formula; space group; theory; remark; total spin moment [μB/formula unit]
HgTe₂O₅; P2₁, #4; r²SCAN; -; 0.00
TlMnF3; Pm-3m; r2SCAN+U; -; 0.00
Ca7Zr4ReO16; P1; r²SCAN; the magnetic order is undecided; 3.00
LaCrSe3; Pnma; r²SCAN; -; 3.0
Pu₄ZrO₁₀; R3̄m, #166; r²SCAN; -; 0.00
Ti₃PbC₂; P6₃/mmc, #194; r²SCAN; -; 0.00
Sc₂O₂Se; I4/mmm, #139; HSEsol; -; 0.00
BaSrCrRuO6; P3m1; r²SCAN; -; 0.00
Zn₄TeSe₂S; I4̄, #82; HSE06+D3; -; 0.00
D019 Fe₃Ga; -; HISS; -; 8.84
CsCu₃Co₄Ge₂O₁₂; C2/m, #12; r2SCAN+U; -; 0.00
alpha-zinc orthophosphate; -; r²SCAN; -; 0.00
rutile hafnia; -; r2SCAN0; -; 0.00
Li₄MgSi₂; R3m, #160; r²SCAN; -; 0.00
MgAs₂Te₂Se₂; R3̄m, #166; r2SCAN+rVV10; -; 0.00
RbTl₄Cl₅; R3̄m, #166; r2SCAN+rVV10; -; 0.00